First-principles data

| Formula | Symmetry | Theory | Remark | Total magnetic moment [μB/formula unit] |
|---|---|---|---|---|
| Ti₁₈Al₅Ge₇N₉ | Cm | DFT-r2SCAN | - | 0.00 |
| Co₇Rh | Amm2 | SCAN | another spin order may be lower | 13.05 |
| gamma′-Ni₃Al | - | WC | - | 0.71 |
| Th₄Ge₃ | I4̄3d | DFT-r2SCAN | - | 0.00 |
| Mn₂Au₃Sb₃ | Imm2 | r²SCAN+rVV10 | - | 8.49 |
| Ti₄MoSb | P4/mmm | DFT-r2SCAN | - | 0.00 |
| Ni₂(BO₃)F | Pna2₁ | r²SCAN+U | the magnetic order is undecided | 0.00 |
| Be₄BP | R3̄m | DFT-r2SCAN | - | 0.00 |
| GdFeNi₂Cu₂ | Cmmm | DFT-r2SCAN | - | 3.94 |
| SrLaNiO₄ | P4/mmm | DFT-r2SCAN | the magnetic order is undecided | 0.01 |
| ZnScON | P3m1 | HSE06+D3 | - | 0.00 |
| h-LuMnO₃ | P6₃cm | AM05 | - | 1.33 |
| CdF₂ | P4₂/mnm | DFT-r2SCAN | - | 0.00 |
| BaNi2Ge2O8 | P-3 | PBE+U | - | 0.00 |
| YIrO₄ | P2₁/c | DFT-r2SCAN | - | 0.00 |
| Y₆CuBi₂ | P6̄2m | r²SCAN+rVV10 | - | 5.33 |